Zn2InCr3S8 [No. 166] was studied in DFT (r2SCAN), where its valence-band separation E_v1 − E_v2 within the VBM spin channel equals 0.00 eV.
Cs3NaIrO6 [No. 167] was studied in DFT (r2SCAN), where its valence-band separation E_v1 − E_v2 within the VBM spin channel equals 0.69 eV.